Calculated properties

## Fe2La3Ge7 (space group Cmmm)
DFT (r2SCAN) results
nearest neighbours (Fe–Ge): 2.39 Å
nearest neighbours (La–Ge): 3.10 Å

## MoVLiO6 (space group Cm)
DFT (r2SCAN) results
nearest neighbours (V–O): 1.62 Å
nearest neighbours (Mo–O): 1.70 Å
nearest neighbours (Li–O): 2.00 Å

## Zn8RhY3 (space group R3m)
DFT (r2SCAN) results
nearest neighbours (Zn–Zn): 2.58 Å
nearest neighbours (Y–Rh): 2.79 Å
nearest neighbours (Y–Zn): 2.97 Å

## Cu2Pt3Pd (space group Fddd)
DFT (r2SCAN) results
nearest neighbours (Pt–Pt): 2.67 Å
nearest neighbours (Pt–Cu): 2.70 Å
nearest neighbours (Pd–Cu): 2.71 Å